First-principles data

orthorhombic Zn$_{5}$RhHf$_{6}$ (Immm, No. 71) / DFT (r2SCAN) / density of states at the Fermi level 0.48 per eV per atom
tetragonal Pb$_{3}$Ba$_{5}$ (I4/mcm, No. 140) / DFT (r2SCAN) / density of states at the Fermi level 0.21 per eV per atom
monoclinic ZrHfMg$_{2}$ (P2$_{1}$/m, No. 11) / DFT (r2SCAN) / density of states at the Fermi level 0.71 per eV per atom
Zr4ZnAs (P4/mcc) / DFT (r2SCAN) / density of states at the Fermi level 0.76 per eV per atom
tetragonal Ga$_{5}$ZrSc$_{4}$ (P4/mmm, No. 123) / DFT (r2SCAN) / density of states at the Fermi level 0.59 per eV per atom
Cs4Y3PaS8 (R-3m) / r²SCAN+rVV10 / density of states at the Fermi level 0.45 per eV per atom
tetragonal Co$_{4}$Zr$_{4}$Ge$_{7}$ (I4/mmm, No. 139) / DFT (r2SCAN) / density of states at the Fermi level 0.44 per eV per atom
tetragonal Al$_{2}$GaPtBa$_{2}$ (P4mm, No. 99) / DFT (r2SCAN) / density of states at the Fermi level 0.41 per eV per atom
Mg6AuZn (I4/mmm) / DFT (r2SCAN) / density of states at the Fermi level 0.32 per eV per atom
tetragonal RhMgLa$_{2}$Sr (P4/mmm, No. 123) / DFT (r2SCAN) / density of states at the Fermi level 0.58 per eV per atom
monoclinic ZnCu$_{2}$La$_{8}$ (C2/m, No. 12) / DFT (r2SCAN) / density of states at the Fermi level 0.95 per eV per atom
tetragonal Pt$_{7}$MgGe$_{2}$ (I4/mmm, No. 139) / DFT (r2SCAN) / density of states at the Fermi level 0.49 per eV per atom
EuGa2 (Imma) / DFT (r2SCAN) / density of states at the Fermi level 0.49 per eV per atom
tetragonal Al$_{4}$Ag (I4/m, No. 87) / DFT (r2SCAN) / density of states at the Fermi level 0.32 per eV per atom
monoclinic Zr$_{2}$CN (C2/c, No. 15) / DFT (r2SCAN) / density of states at the Fermi level 0.22 per eV per atom
Sc4Pd3Pt2 (C2/m) / DFT (r2SCAN) / density of states at the Fermi level 0.51 per eV per atom